Mn3ZnN in Pm-3m
functional: r2SCAN meta-GGA
remark: other calculations of this phase find no net moment
net moment: 8.97 μB/formula unit

Ru-Fe-Ni-Al compound Ru2FeNiAl4 in No. 99
functional: BLYP+SOC
remark: another spin order may be lower
net moment: 0.91 μB/formula unit

potassium gold telluride (KAu3Te2) in No. 164
functional: HSEsol
net moment: 0.00 μB/formula unit

Ca-Pd-Cu compound Ca3PdCu in No. 11
functional: r²SCAN+rVV10
net moment: 0.00 μB/formula unit